LaFe2Si2 [I4/mmm] by r²SCAN (remark: doubtful) => cell volume V (Z = 2) 162.6 Å³, volume per atom 16.26 Å³
trigonal Au2Zn3 [P-3m1, trigonal] by r2SCAN+SOC => volume of the unit cell (5 atoms) 85.28 Å³
monoclinic BiIrO4 [C2/c, monoclinic] by r²SCAN => cell volume V (Z = 4) 296.4 Å³
SiGeC2 [Ama2] by rev-vdW-DF2 => unit cell volume (16 atoms) 227.5 Å³
cubic HfWGa4 [F-43m, cubic] by PET-OMat-S (machine-learned potential) => unit cell volume 385.8 Å³, number of formula units Z 4
tetragonal K5AuO2Te [P4/mmm, tetragonal] by PBEsol => cell volume V (Z = 1) 262.9 Å³
cubic YRh2 [Fd-3m, cubic] by PBEsol => unit cell volume (24 atoms) 412.2 Å³
orthorhombic ScZr2Co3Sb3 [Imm2, orthorhombic] by r²SCAN => cell volume V (Z = 2) 335.5 Å³, volume per atom 18.64 Å³
MgZn2S3 [P3m1] by r²SCAN => unit-cell volume 123.4 Å³, number of formula units Z 1
trigonal Pb4Hg4S7Se [P3m1, trigonal] by r²SCAN => unit cell volume 494.2 Å³, number of formula units Z 1, volume per atom 30.89 Å³
rhombohedral LaYGeI2 [R3m, rhombohedral] by PBE+D3(BJ) => volume of the unit cell (hexagonal axes, Z = 3) 510.1 Å³
Mo5Ag2 [Fmmm] by PBEsol => unit cell volume 438.5 Å³, number of atoms in the cell 28, volume per atom 15.66 Å³
tetragonal Na5CuO2Te [P4/mmm, tetragonal] by MACE-MPA-0 (machine-learned potential) => unit cell volume 191.6 Å³, number of formula units Z 1
monoclinic ordered Mg0.25Cd0.75S0.5Te0.5 [Cm, monoclinic] by PBEsol => unit-cell volume (16 atoms) 456.8 Å³
CuTcO4 [I-4] by r2SCAN+U => volume of the unit cell 242.8 Å³, number of atoms in the cell 12
rhombohedral LaNiZn2 [R3m, rhombohedral] by r²SCAN => cell volume V (hexagonal axes, 12 atoms) 235.0 Å³
monoclinic ordered NaLaSe0.5S1.5 [Cm, monoclinic] by PBEsol => unit cell volume (16 atoms) 408.1 Å³
cubic Al4P3N [Pm-3m, cubic] by PBEsol => cell volume (Z = 1) 114.1 Å³, volume per atom 14.26 Å³
EuGe2-type SrGe2 by vdW-DF3-opt2 => volume of the conventional unit cell 75.57 Å³, number of formula units Z 1
HfZrO4 [P21/c] by SevenNet-0 (machine-learned potential) => unit cell volume 156.3 Å³, number of atoms in the cell 12
orthorhombic V2Mn5Co2Al3 [Immm, orthorhombic] by r²SCAN => cell volume V (Z = 2) 305.8 Å³
Ti3Co [P63/mmc] by HSE06 => unit cell volume (Z = 2) 118.0 Å³
Li2RuNbO6 [Pc] by r²SCAN => unit-cell volume 202.2 Å³, number of atoms in the cell 20
monoclinic In2Al4P3As3 [Cm, monoclinic] by PBEsol => cell volume (Z = 2) 557.1 Å³